Calculated properties

crystal; symmetry; theory; remark; result
HgLiCsTe2; I-4m2, No. 119; r2SCAN+rVV10 shifted to the HSE06 gap; -; "calculated absorption onset energy minus bandgap 0.06 eV; E_onset (direct absorption, α = 10/μm) 2.43 eV; direct absorption coefficient at 589 nm 5.5 per μm; theoretical maximum power conversion efficiency of a 0.5 μm thick solar cell from direct absorption 29.5 %"
Bi3SbS6; Cmc2_1, No. 36; r2SCAN shifted to the HSE06 gap + SOC; -; "calculated absorption onset energy minus bandgap 0.14 eV; E_onset (direct absorption, α = 10/μm) 1.65 eV; direct absorption coefficient at 589 nm 25 per μm; theoretical maximum power conversion efficiency of a 0.5 μm thick solar cell from direct absorption 28.4 %"
PuBi2Cs3S6; C2/m, No. 12; r2SCAN+rVV10 shifted to the HSE06 gap; -; "calculated absorption onset energy minus bandgap 0.87 eV; E_onset (direct absorption, α = 10/μm) 4.07 eV; direct absorption coefficient at 589 nm 0.00 per μm; theoretical maximum power conversion efficiency of a 0.5 μm thick solar cell from direct absorption 4.1 %"
TmDyK2Te4; P2/m, No. 10; r2SCAN+rVV10 shifted to the HSE06 gap; 4f levels left out; "calculated absorption onset energy minus bandgap 1.00 eV; E_onset (direct absorption, α = 10/μm) 2.99 eV; direct absorption coefficient at 589 nm 0.020 per μm; theoretical maximum power conversion efficiency of a 0.5 μm thick solar cell from direct absorption 4.4 %"
Rb4SiTe4; P4_2/nmc, No. 137; r2SCAN+rVV10 shifted to the HSE06 gap; -; "calculated absorption onset energy minus bandgap 0.26 eV; E_onset (direct absorption, α = 10/μm) 3.27 eV; direct absorption coefficient at 589 nm 0.00 per μm; theoretical maximum power conversion efficiency of a 0.5 μm thick solar cell from direct absorption 7.9 %"
UTh3Sr3N8; R-3m, No. 166; r2SCAN shifted to the HSE06 gap; -; "calculated absorption onset energy minus bandgap 0.32 eV; E_onset (direct absorption, α = 10/μm) 3.07 eV; direct absorption coefficient at 589 nm 0.00 per μm; theoretical maximum power conversion efficiency of a 0.5 μm thick solar cell from direct absorption 10.8 %"
Br5AsF6; C2/c, No. 15; r2SCAN+rVV10 shifted to the HSE06 gap; -; "calculated absorption onset energy minus bandgap 0.32 eV; E_onset (direct absorption, α = 10/μm) 3.42 eV; direct absorption coefficient at 589 nm 0.00 per μm; theoretical maximum power conversion efficiency of a 0.5 μm thick solar cell from direct absorption 4.7 %"
Pu2PaNa3N6; C2/m, No. 12; r2SCAN shifted to the HSE06 gap; -; "calculated absorption onset energy minus bandgap 0.00 eV; E_onset (direct absorption, α = 10/μm) 1.37 eV; theoretical maximum power conversion efficiency of a 0.5 μm thick solar cell from direct absorption 33.6 %"
Zr2MnK2Te6; C2/m, No. 12; r2SCAN+rVV10 shifted to the HSE06 gap; -; "calculated absorption onset energy minus bandgap 0.23 eV; E_onset (direct absorption, α = 10/μm) 1.35 eV; direct absorption coefficient at 589 nm 26 per μm; theoretical maximum power conversion efficiency of a 0.5 μm thick solar cell from direct absorption 26.0 %"
TmLaS3; P2_1/m, No. 11; r2SCAN shifted to the HSE06 gap; 4f levels left out; "calculated absorption onset energy minus bandgap 0.93 eV; E_onset (direct absorption, α = 10/μm) 3.46 eV; direct absorption coefficient at 589 nm 0.27 per μm; theoretical maximum power conversion efficiency of a 0.5 μm thick solar cell from direct absorption 9.9 %"
AmCrLiF6; P2_1/c, No. 14; r2SCAN+U shifted to the HSE06 gap; -; "calculated absorption onset energy minus bandgap 0.01 eV; E_onset (direct absorption, α = 10/μm) 0.52 eV; direct absorption coefficient at 589 nm 0.00 per μm; theoretical maximum power conversion efficiency of a 0.5 μm thick solar cell from direct absorption 9.1 %"
CuYOS; P4/nmm, No. 129; r2SCAN shifted to the HSE06 gap; -; "calculated absorption onset energy minus bandgap 0.05 eV; E_onset (direct absorption, α = 10/μm) 3.80 eV; direct absorption coefficient at 589 nm 0.00 per μm; theoretical maximum power conversion efficiency of a 0.5 μm thick solar cell from direct absorption 7.2 %"